First-principles data

Ta$_3$Au$_2$Se [P4/nmm] / r²SCAN+rVV10 / unit cell volume (12 atoms): 217.8 Å³
FeSi [C2/m] / r2SCAN meta-GGA / unit cell volume (8 atoms): 88.32 Å³
HgSnS [P3m1] / GGA-PBEsol / unit cell volume: 73.80 Å³ / number of atoms in the cell: 3
Ti$_6$Co$_7$ [R-3m] / GGA-PBEsol / unit cell volume (hexagonal axes): 486.4 Å³ / number of atoms in the cell: 39
BiCuI$_4$ [Imma] / r²SCAN+rVV10 / unit cell volume (Z = 4): 883.4 Å³ / volume per atom: 36.81 Å³
CeCoB$_4$ [Pbam] / r2SCAN meta-GGA / unit cell volume (Z = 4): 239.8 Å³
Sr3CaPt [Pm-3m] / r2SCAN meta-GGA / unit cell volume: 215.7 Å³ / number of formula units Z: 1
Ta$_2$NbP$_3$ [P3m1] / r2SCAN meta-GGA / unit cell volume (12 atoms): 236.2 Å³
HgZnSeTe [R3m] / GGA-PBEsol / unit cell volume (hexagonal axes, 12 atoms): 340.2 Å³ / volume per atom: 28.35 Å³
Cd$_4$S$_2$SeTe [I-42m] / r2SCAN meta-GGA / unit cell volume: 456.0 Å³ / number of formula units Z: 2 / volume per atom: 28.50 Å³
B1-molybdenum mononitride [Fm-3m] / GGA-PBE / unit cell volume (8 atoms): 81.46 Å³
W2C [Pbcn] / GGA-PBEsol / unit cell volume (12 atoms): 148.0 Å³
BaSrAs4F16 [C2/m] / SevenNet-l3i5+D3(BJ) (machine-learned potential) / unit cell volume: 666.9 Å³ / number of formula units Z: 2
SrLaPt$_6$P$_2$ [P-4m2] / r2SCAN meta-GGA / unit cell volume: 185.2 Å³ / number of atoms in the cell: 10
LaPt$_2$Zn$_2$ [Fmmm] / HSE06 hybrid DFT / unit cell volume: 392.7 Å³ / number of atoms in the cell: 20 / volume per atom: 19.63 Å³
MnCoAl [I4mm] / r2SCAN meta-GGA (remark: doubtful: it relaxed to a cell whose proportions differ from the given one's by over 8%) / unit cell volume: 77.25 Å³ / number of atoms in the cell: 6
BaCaTiO$_4$ [I4mm] / GGA-PBE / unit cell volume: 199.0 Å³ / number of atoms in the cell: 14 / volume per atom: 14.21 Å³
SnSi$_5$C$_6$ [Pm] / GGA-PBEsol / unit cell volume (Z = 1): 134.2 Å³ / volume per atom: 11.18 Å³
BeAu$_2$SiTe$_4$ [I-4] / r²SCAN+rVV10 / unit cell volume (16 atoms): 432.6 Å³
MgS [F-43m] / PBEsol+D3(BJ) / unit cell volume: 180.1 Å³ / number of formula units Z: 4 / volume per atom: 22.51 Å³
Gd4GaSbS9 [Aea2] / r²SCAN0 / unit cell volume: 2702 Å³ / number of formula units Z: 8
V4CuAgGa2 [Pm] / r2SCAN meta-GGA / unit cell volume: 111.7 Å³ / number of formula units Z: 1
NaBO2 [Fd-3m] / GGA-PBE / unit cell volume (32 atoms): 313.3 Å³
Nb$_2$WO$_8$ [Pmmn] / r²SCAN+rVV10 / unit cell volume: 305.6 Å³ / number of formula units Z: 2